DFT results

[DFT-PBEsol] orthorhombic platinum monosilicide: unit cell volume = 119.6 Å³, number of atoms in the cell = 8
[MACE-MPA-0 (machine-learned potential)] Na3AsS4 (sodium tetrathioarsenate) (I-43m, #217): volume of the conventional unit cell (16 atoms) = 360.1 Å³
[DFT-PBEsol] MnRhCoGe (F-43m, #216): unit cell volume = 200.0 Å³, number of formula units Z = 4, volume per atom = 12.50 Å³
[SevenNet-0 (machine-learned potential)] V (vanadium metal) (Pm-3n, #223): volume of the conventional unit cell (8 atoms) = 108.2 Å³
[DFT-r2SCAN] PtPd6Hg (P4/mmm, #123): unit cell volume (8 atoms) = 125.1 Å³
[DFT-HSE06] PbO (R3m): unit-cell volume (hexagonal axes, Z = 3) = 116.6 Å³
[DFT-PBEsol] Ti5Al3C (P63/mcm, #193): volume of the conventional unit cell = 267.7 Å³, number of formula units Z = 2, volume per atom = 14.87 Å³
[DFT-r2SCAN] Li2Nb7O11 (P-3m1, #164): volume of the conventional unit cell (20 atoms) = 237.0 Å³, volume per atom = 11.85 Å³